First-principles data

crystal & space group & case & method & lattice thermal conductivity [W/(m K)] & isotopically pure lattice thermal conductivity [W/(m K)] & lattice thermal conductivity in 100 nm grains [W/(m K)] & lattice thermal diffusivity [mm²/s] & isochoric heat capacity [MJ/(m³ K)] & heat capacity weighted anharmonic linewidth percent of frequency \\
\hline
copper aluminum zirconium sulfide (CuAlZrS$_{4}$) & Imma, No. 74 & T/K = 300 & DFT (r2SCAN) & 2.9 & 3.0 & 1.9 & 1.5 & 1.95 & 4.7 \\